Simulation summary

r²SCAN run on Sc2Mg2Au3 in R-3m finished: elastic stiffness C11 = 122 GPa, elastic stiffness C12 = 68.3 GPa, elastic stiffness C13 = 47.9 GPa, elastic stiffness C33 = 128 GPa, elastic stiffness C44 = 29.8 GPa, elastic stiffness C14 = -1.6 GPa
r2SCAN+U run on Fe3TeO8 in P2 finished: elastic stiffness C11 = 272 GPa, elastic stiffness C12 = 151 GPa, elastic stiffness C13 = 139 GPa, elastic stiffness C22 = 299 GPa, elastic stiffness C23 = 112 GPa, elastic stiffness C33 = 351 GPa
r²SCAN run on BaPd2BiAs in P2_1/m finished: elastic stiffness C55 = 30.0 GPa, elastic stiffness C66 = 18.2 GPa, elastic stiffness C15 = 7.1 GPa, elastic stiffness C35 = -1.3 GPa
r²SCAN run on AgB4O6F in C2 finished: elastic stiffness C44 = 4.0 GPa, elastic stiffness C55 = 4.7 GPa, elastic stiffness C66 = 55.9 GPa, elastic stiffness C15 = 9.3 GPa, elastic stiffness C25 = 8.2 GPa, elastic stiffness C35 = 1.3 GPa
r²SCAN run on Nb3Si in I-4 finished: elastic stiffness C16 = 2.9 GPa
r2SCAN+rVV10 run on CaScSb in I4/mmm finished: elastic stiffness C11 = 93.9 GPa, elastic stiffness C12 = 33.9 GPa, elastic stiffness C13 = 30.2 GPa, elastic stiffness C33 = 108 GPa, elastic stiffness C44 = 31.5 GPa, elastic stiffness C66 = 47.9 GPa
r²SCAN run on NiCu3 in Imm2 finished: elastic stiffness C11 = 268 GPa, elastic stiffness C12 = 112 GPa, elastic stiffness C13 = 161 GPa, elastic stiffness C22 = 315 GPa, elastic stiffness C23 = 105 GPa, elastic stiffness C33 = 275 GPa
r2SCAN+rVV10 run on C20H20N6O8Zn in P-1 finished: elastic stiffness C11 = 40.6 GPa, elastic stiffness C12 = 13.8 GPa, elastic stiffness C13 = 37.8 GPa, elastic stiffness C22 = 24.4 GPa, elastic stiffness C23 = 23.1 GPa, elastic stiffness C33 = 147 GPa
r2SCAN+U and PBEsol+U run on Sr3TiMo2O9 in C2 finished: elastic stiffness C11 = 307 GPa, elastic stiffness C12 = 112 GPa, elastic stiffness C13 = 129 GPa, elastic stiffness C22 = 294 GPa, elastic stiffness C23 = 127 GPa, elastic stiffness C33 = 289 GPa
r²SCAN run on ErCo3Si2 in Imma finished: elastic stiffness C11 = 359 GPa, elastic stiffness C12 = 121 GPa, elastic stiffness C13 = 129 GPa, elastic stiffness C22 = 332 GPa, elastic stiffness C23 = 80.7 GPa, elastic stiffness C33 = 344 GPa
r2SCAN+U run on chromium oxide trifluoride (CrOF3) in P4_1 (remark: elastically unstable) finished: elastic stiffness C16 = 4.0 GPa
r2SCAN+rVV10 run on Ag2HgGeTeSe3 in Cm finished: elastic stiffness C44 = 18.9 GPa, elastic stiffness C55 = 16.2 GPa, elastic stiffness C66 = 7.1 GPa, elastic stiffness C15 = 3.2 GPa, elastic stiffness C25 = 4.2 GPa, elastic stiffness C35 = 3.0 GPa